Computed values

crystal, space group, method, remark, SrZrO3–BaZrO3 mixing energy (R-3 endmembers as reference) [meV/atom]
BaSrZr2O6, R3, HSE06, doubtful: it includes the strain energy of another functional's geometry, 1.614